First-principles data

β-silicon tetrabromide was studied in r2SCAN+rVV10, where its mh* at 14° from [101] equals 3.7 mₑ, its mh* (∥ b) equals 5.5 mₑ and its mh* at 14° from [10−1] equals 5.6 mₑ. C16H20Br4CdN6O8 in P-1 was studied in r2SCAN+rVV10, where its in-plane electron effective mass equals 1.6 mₑ, its me* (DOS) equals 4.2 mₑ, its conduction band effective density of states Nc at room temperature equals 2.2e+20 per cm³, its energy of the next conduction band above the lowest one equals 0.13 eV, its mh* equals 4.7 mₑ and its in-plane hole mass equals 3.6 mₑ. the monoclinic Al2GaP3 (33-1) surface in Cc (Al2GaP3-terminated, with Al2GaP3 beneath) was studied in r2SCAN, where its γ_avg equals 1.00 J/m2, its bulk CBM minus lowest unoccupied surface-state energy equals 0.46 eV and its mean direction-averaged surface stress (tensile positive) equals 0.6 N/m. FePdP in P4/nmm was studied in r2SCAN-L, where its calculated VBM–CBM gap equals 0.00 eV. CsCl-type ZnSc (wavelength: 555, thickness: 200) was studied in PBEsol, from the optical spectrum, where its Drude plasma energy ħω_p equals 4.50 eV. Ra2Cu(OH)6 in P21/c was studied in r2SCAN+U, where its local magnetic moment on Cu equals 0.70 μB. Magnesium incorporated on the gallium sublattice next to zinc incorporated on the gallium sublattice (Mg(Ga)–Zn(Ga)) in β-gallium oxide was studied in HSE06, where its defect magnetic moment μ in the q = -1 state equals 1 μB and its defect magnetic moment μ in the q = -2 state equals 0 μB. Within r2SCAN, Ca2AgSi2 in C2/m is found to have an interband ε2 at 3 eV of 15 and an interband ε2 at 5 eV of 6.2. Within EV93, K4AuCl3 in Pm-3m is found to have an average high-frequency dielectric constant of 2.493, an isotropically averaged refractive index n(λ → ∞) of 1.579 and a birefringence Δn (ne − no) of 0.000. Within LAK, monoclinic LiSi2P3 in Cc is found to have a net magnetization of 0.00 μB/atom. the tetragonal Hf2Sc3Si4 (110) surface in P4_12_12 (Sc5Si4-terminated, with 2 Si beneath) was studied in r2SCAN, where its half the trace of the surface stress tensor (tensile positive) equals 1.0 N/m. Ca2Ni6SiP in R-3m was studied in r2SCAN, where its interband ε2 at 3 eV equals 7.3 and its interband ε2 at 5 eV equals 5.1. Within r2SCAN+U+rVV10, trigonal MnTl2LiCl6 in P-3m1 is found to have a N(EF) with SOC of 0.27 per eV per atom. tetragonal silver zinc phosphate in I-4 was studied in PBEsol, where its ΔHf equals -1.64 eV/atom. tetragonal Nd2Sb in I4/mmm was studied in r2SCAN+rVV10, where its ΔHf equals -1.04 eV/atom. orthorhombic AuPt2CaB in Pmm2 was studied in r2SCAN, where its bulk elastic modulus equals 147 GPa. tetragonal perovskite SnTiO3 was studied in r2SCAN, where its largest squared electromechanical coupling factor for thickness-shear vibration equals 53.5 %, its maximum effective transverse piezoelectric coefficient e31,f equals 3.77 C m⁻² and its maximum thin-film energy harvesting figure of merit equals 28.9 GPa. Within r2SCAN with HSE06 band edges, nitrogen incorporated on the sulfur sublattice (N(S)) in hexagonal SnCuEr3S7 in P6_3 (site 2b at 1/3 2/3 0.82) (remark: further charges may be stable) is found to have a number of unpaired electrons (q = 0) of 1 and a number of unpaired electrons (q = -1) of 0.00. hexagonal ordered InSe0.5S0.5 in P-6m2 (+2% biaxial strain in the (0001) plane) was studied in SevenNet-l3i5+D3(BJ) (machine-learned potential), where its cell volume per atom equals 28.8 A^3/atom. Within SG4, Zr5TiSi4 in P4/m is found to have a ΔHf of -0.99 eV/atom. Cr4VTe8 in P-3m1 was studied in r2SCAN+rVV10, where its average Bader charge of Cr equals 0.96 e, its average Bader charge of V equals 1.13 e and its average Bader charge of Te equals -0.62 e. a cubic CdF2(110)/monoclinic Y2SiO5(20-1) junction was studied in r2SCAN+rVV10, where its work of separation per unit area equals 1.25 J/m2, its shortest film–substrate distance equals 2.06 Å and its interfacial dipole shift equals -0.828 eV. monoclinic NpTl2Li2S4 in C2/m was studied in r2SCAN, where its electron effective mass at 17° from [101] equals 2.7 mₑ, its electron effective mass along b equals 4.1 mₑ and its electron effective mass at 21° from [10−1] equals 11 mₑ. SrAu3Si in I4mm was studied in r2SCAN, where its N(EF) with SOC equals 0.36 per eV per atom.